First-principles data

At the HSE06 with independent particles, at long wavelengths level, double perovskite La2MgSnO6 shows a long-wave birefringence by independent particles on HSE06's bands of 0.026 and a long-wave refractive index by independent particles on HSE06's bands of 1.95.

At the HSE06 with independent particles, at long wavelengths level, La2CuFeO6 (space group R-3, no. 148) shows a long-wave birefringence by independent particles on HSE06's bands of 0.072 and a long-wave refractive index by independent particles on HSE06's bands of 2.59.